With DFT-r2SCAN, we obtain for CaNi4B [P6/mmm, hexagonal] a magnetic moment of 0.00 μB/atom.
With DFT-r2SCAN, we obtain for Y2Ir4ZnGe3 [P-4m2, tetragonal] a shear modulus of 40.5 GPa, a Young's modulus of 113 GPa, a Poisson ratio of 0.39, a density of 11.6 g/cm³, a hydrostatic bulk modulus of 171 GPa and a universal anisotropy index of 0.37.
With DFT-r2SCAN, we obtain for Mg3Rh3Sb [R-3m, rhombohedral] a field gradient Vzz (Mg) of 2.40 ×10²¹ V/m², a field gradient's asymmetry (Mg) of 0.44, a quadrupole coupling size (Mg) of 11.6 MHz, a highest NQR line (Mg) of 3.35 MHz, a field gradient Vzz (Rh) of 3.19 ×10²¹ V/m² and a field gradient's asymmetry (Rh) of 0.89.
With r²SCAN+rVV10, we obtain for a (111) slab of Sc3InS [Pnma, orthorhombic] a work function of 3.18 eV.
With DFT-r2SCAN, we obtain for Co2Ni2Rh [C2/m] a magnetic moment of 1.25 μB/atom.
Calculations on Na2RuNbO6 [P21/c, monoclinic] with DFT-r2SCAN yield a formation energy of -2.06 eV/atom.
With DFT-r2SCAN, we obtain for Y3WN5 [P3121, trigonal] a magnetic moment of 0.00 μB/atom.
Calculations on Ca2ScVO6 [P21/c] with DFT-r2SCAN yield a mean Bader basin volume (Ca) of 11.4 Å³, a mean Bader basin volume (Sc) of 8.1 Å³, a mean Bader basin volume (V) of 6.1 Å³ and a mean Bader basin volume (O) of 12.8 Å³.
With r²SCAN+rVV10, we obtain for KTl2BiCl6 [R3, rhombohedral] a mean Bader charge (K) of 0.86 e, a mean Bader charge (Tl) of 0.77 e, a mean Bader charge (Bi) of 1.77 e and a mean Bader charge (Cl) of -0.69 e.
With r²SCAN+rVV10, we obtain for glassy Zn0.41Sn0.25W0.2Ga0.14O1.72 (remark: a learned potential made the glass) a density of 6.097 g/cm³, a Young's modulus of 84.633 GPa, a mean coordination of the cations of 4.927, a mean bond length of 1.967 Å and a formation energy of -1.865 eV/atom.
Calculations on Nd2Te3 [Pnma, orthorhombic] with HSEsol yield a formation energy of -1.75 eV/atom. Experiment gives Nd2Te3 (phase not stated) a formation enthalpy of -190 kcal/mol (298 K).
Calculations on RbCrH2F6 [C2/c, monoclinic] with r²SCAN+U+rVV10 shifted to the HSE06 gap yield an onset of direct absorption at 1 per μm of 5.72 eV, a calculated onset above band gap of 0.34 eV, an onset of direct absorption at 10 per μm of 8.29 eV, a direct absorption at 589 nm of 0.00 per μm and an efficiency of an ideal solar cell 0.5 μm thick by direct absorption of 0.0 %.